Computed values

[r2SCAN meta-GGA] orthorhombic CoF3Na (Cmcm, No. 63): volume of the unit cell (20 atoms) = 225.7 Å³